Simulation summary

r²SCAN run on ZrNiPdZn in F-43m finished: interband ε2 (0.5 eV) = 93, interband ε2 (0.75 eV) = 67, interband ε2 (1 eV) = 18, interband ε2 (1.25 eV) = 8.5, interband ε2 (1.5 eV) = 6.8, interband ε2 (2 eV) = 12
r²SCAN run on Cu5SiSb in P4/mmm finished: interband ε2 (3 eV) = 21, interband ε2 (5 eV) = 6.6
r²SCAN run on TiPtCuGa in F-43m finished: interband ε2 (3 eV) = 21, interband ε2 (5 eV) = 12
r²SCAN run on Ta14NbMo in Cmmm finished: interband ε2 (0.5 eV) = 89, interband ε2 (0.75 eV) = 29, interband ε2 (1 eV) = 14, interband ε2 (1.25 eV) = 9.9, interband ε2 (1.5 eV) = 8.6, interband ε2 (2 eV) = 8.9